Simulation summary

Formula; Space group; System; Method; Remark; Result; expt.
a-Si0.88Zr0.12O0.32N1.12; -; -; r2SCAN+rVV10; a learned potential made the glass; density 3.38 g/cm³; -
CoCO3; R-3c; -; r2SCAN+U; -; "density 4.22 g/cm³; energy above competing phases -152 meV/atom"; density = 4.208 g/cm³ (sphaerocobaltite, X-ray density)
Ti2W; P-3m1; no spin; r2SCAN meta-GGA; -; "density 9.50 g/cm³; states at Fermi level 1.371 per eV per atom"; -
BaCrMoTe4; P-1; -; r2SCAN meta-GGA; -; "density 5.50 g/cm³; energy above competing phases 69 meV/atom; cohesive energy 3.70 eV/atom; states at Fermi level 0.15 per eV per atom"; -
a-SnO2-ZnO (33 mol% ZnO, balance SnO2); -; -; r2SCAN+rVV10; a learned potential made the glass; "density 6.313 g/cm³; Young's modulus 118.004 GPa; mean coordination of the cations 5.335; mean bond length 2.045 Å; formation energy -1.704 eV/atom"; -
Pd5BiSe2; I4/mmm; -; vdW-DF3-opt2; -; "density 9.86 g/cm³; energy above competing phases 37 meV/atom; states at Fermi level 0.55 per eV per atom"; -
Mg2Ta3WN6; P6_3/mcm; -; r2SCAN meta-GGA; -; "density 11.73 g/cm³; energy above competing phases 135 meV/atom; cohesive energy 6.48 eV/atom; states at Fermi level 0.18 per eV per atom"; -
Cs2KPb3Po(CO3)2F3; P3m1; -; r2SCAN meta-GGA; -; "density 5.72 g/cm³; energy above competing phases 29 meV/atom; cohesive energy 4.47 eV/atom"; -
PbHfS3; Pnma; -; r2SCAN meta-GGA; -; "density 6.59 g/cm³; energy above competing phases -14 meV/atom; cohesive energy 4.97 eV/atom"; density = 6.84 g/cm³ (orthorhombic, X-ray density)
HgCdSnGeAs4; I-4; -; r2SCAN+rVV10; -; "density 6.30 g/cm³; energy above competing phases 70 meV/atom; cohesive energy 2.77 eV/atom; states at Fermi level 0.06 per eV per atom"; -
NbSiO4; P1; -; r2SCAN meta-GGA; -; "density 3.69 g/cm³; energy above competing phases 40 meV/atom; cohesive energy 6.61 eV/atom; states at Fermi level 0.05 per eV per atom"; -
BaPd; P6_3/mmc; -; r2SCAN meta-GGA; -; "density 5.22 g/cm³; energy above competing phases 67 meV/atom; cohesive energy 3.59 eV/atom; states at Fermi level 0.33 per eV per atom"; -
SrAs2O6; P-31m; -; r2SCAN+rVV10; -; "density 4.99 g/cm³; energy above competing phases -97 meV/atom; cohesive energy 4.79 eV/atom"; -
Nb2Te; P4/nmm; -; r2SCAN meta-GGA; -; "density 7.80 g/cm³; energy above competing phases 6 meV/atom; cohesive energy 5.38 eV/atom; states at Fermi level 0.77 per eV per atom"; -
LuMgAlSiO6; Pc; -; r2SCAN meta-GGA; -; "density 6.40 g/cm³; energy above competing phases 128 meV/atom; cohesive energy 6.37 eV/atom"; -
In4Pd2GaAl; P-6m2; -; r2SCAN meta-GGA; -; "density 7.773 g/cm³; mean distance to the nearest neighbour 2.805 Å; lattice constant a 4.476 Å; lattice constant c 9.465 Å; mean distance from the In site to its 11 nearest neighbours 3.051 Å"; -
La2ScN3; Pnma; -; r2SCAN meta-GGA; -; "density 6.31 g/cm³; energy above competing phases 85 meV/atom; cohesive energy 6.04 eV/atom"; -
NdOSe; Cmce; -; r2SCAN+rVV10; -; "density 6.71 g/cm³; energy above competing phases 32 meV/atom"; -
YWO4; Cmmm; -; r2SCAN+U; -; "density 7.13 g/cm³; energy above competing phases 74 meV/atom"; -
Zr2Te3F2; P-1; -; r2SCAN+rVV10; -; "density 5.63 g/cm³; energy above competing phases 58 meV/atom; cohesive energy 5.12 eV/atom; states at Fermi level 0.12 per eV per atom"; -
a-Se59Ge26As15; -; -; r2SCAN+rVV10; a learned potential made the glass; density 4.29 g/cm³; -
PbPd6Bi; Cmmm; Cmmm order; r2SCAN meta-GGA; -; "density 12.84 g/cm³; mean distance to the nearest neighbour 2.882 Å; lattice constant a 5.782 Å; lattice constant b 17.32 Å; lattice constant c 8.170 Å"; -
La3Rh2In3; C2/m; -; r2SCAN meta-GGA; -; "density 7.68 g/cm³; energy above competing phases -2 meV/atom; cohesive energy 4.53 eV/atom; states at Fermi level 0.49 per eV per atom"; -
a-TiO2-Al2O3-TeO2 (molar ratio 55.6:11.1:33.3); -; -; r2SCAN+rVV10; a learned potential made the glass; "density 4.314 g/cm³; Young's modulus 86.785 GPa; mean coordination of the cations 4.828; mean bond length 1.905 Å; formation energy -2.593 eV/atom"; -
amorphous Ge44In11Se26Te19; -; -; r2SCAN+rVV10; a learned potential made the glass; "density 5.373 g/cm³; Young's modulus 36.134 GPa; mean coordination 3.299; mean bond length 2.627 Å; formation energy -0.103 eV/atom"; -
InScB2N4; P3m1; -; HSE06 hybrid DFT; -; "density 4.842 g/cm³; mean distance to the nearest neighbour 1.732 Å; lattice constant a 3.029 Å; lattice constant c 10.25 Å; mean distance from the Sc site to its 4 nearest neighbours 1.996 Å"; -
CrO3; Ama2; -; r2SCAN+U+rVV10; -; "density 3.02 g/cm³; energy above competing phases 114 meV/atom"; density = 2.81 g/cm³ (orthorhombic)
Nb2PdAl; P4/mmm; -; r2SCAN meta-GGA; elastically unstable; density 8.13 g/cm³; -
a-Si0.81La0.19O1.48N0.28; -; -; a learned potential; -; "density 3.243 g/cm³; number density 70.287 atoms/nm³; mean coordination of the cations 4.526"; -
a-SiO2-Al2O3-ZrO2 (molar ratio 69.4:17.6:12.9); -; -; r2SCAN+rVV10; "a learned potential made the glass; the cells have voids"; density 2.75 g/cm³; -
Hg8Cd3RhTe8S4; Cm; -; r2SCAN+rVV10; -; "density 7.38 g/cm³; energy above competing phases 123 meV/atom; cohesive energy 2.24 eV/atom"; -
BeO; Fdd2; -; r2SCAN meta-GGA; -; "density 2.65 g/cm³; cohesive energy 6.04 eV/atom"; BeO (P63mc): density = 2.9 g/cm³ (discontinuous fibre), cohesive energy = 1183.1 kJ/mol (298 K, standard enthalpy of atomisation)